DFT results

InNSc2Y (space group P4/mmm) by HISS => cell volume V 95.43 Å³, number of atoms in the cell 5